Simulation summary

## Ni2AuCuIn2 in P-6m2
DFT (PBEsol) results
volume: 15 Å³ per atom

## NbGa₃(101)/Sb₂TeSe₂(0001) junction
r2SCAN+rVV10 results
remark: this method failed a lab check: work of separation
work of separation: 1.20 J/m²

## Ba₄CrNb₃O₁₂ in Im3̄m, cubic
r2SCAN+U results
field gradient's asymmetry (Nb): 0.00
quadrupole coupling size (Nb): 1.12 MHz
highest NQR line (Nb): 0.186 MHz

## Hf₂Ir₃Zn₂ in C2/m, monoclinic
r2SCAN meta-GGA results
field gradient Vzz (Zn): -6.85 ×10²¹ V/m²
field gradient's asymmetry (Zn): 0.35

## FrGdO₈W₂ in C2/c, monoclinic
r2SCAN+U results
Neel temperature: 0.48 K
mean field temperature: 0.83 K
Curie Weiss temperature: -0.72 K
magnon bandwidth: 0.067 meV
fastest magnon speed: 0.033 km/s
slowest magnon speed: 0.02 km/s

## Cr₃Hf₂W in R3̄m, rhombohedral
r2SCAN meta-GGA results
quadrupole coupling size (Cr): 8.15 MHz
highest NQR line (Cr): 4.08 MHz

## BeCrNaSe₃ in Cmcm, orthorhombic
r2SCAN meta-GGA results
energy above hull: 64 meV/atom
cohesive energy: 3.64 eV/atom
density: 4.40 g/cm³

## Mg(HSeO₃)₂·4H₂O in C2/c, monoclinic
HSE06 hybrid DFT results
electronic permittivity: 2.38
refractive index: 1.54
birefringence: 0.055
reflectance below the gap: 0.045
electronic polarisability: 17.7 Å³ per formula unit

## C₂Ge₅Pb₃Si₄ in R3m, rhombohedral, using the Sn₃Si₄C₂Ge₅ cell parameters
r2SCAN meta-GGA results
density of states within about 0.4 eV of the Fermi level: 0.166 states/eV per atom

## MnO₆RhTa in P4₂nm, tetragonal
r2SCAN+U results
bulk over shear modulus: 2.40
longitudinal sound speed: 7.09 km/s
transverse sound speed: 3.67 km/s
mean sound speed: 4.10 km/s
Debye temperature: 557 K
minimum lattice thermal conductivity: 1.7 W/(m K)

## Y4Fe3B6 in C2/m, (110) surface, ending in Y over 2 B and Fe and, on the other side, ending in Y over 2 B and Y
r2SCAN meta-GGA results
mean surface energy: 1.82 J/m²
mean tensile surface stress averaged over directions: 1.9 N/m

## AgBaFTe in P4/nmm, tetragonal, (102) facet, AgF-terminated, with Te beneath, from the bulk band edges
HSE06 hybrid DFT results
surface ionization energy: 4.4 eV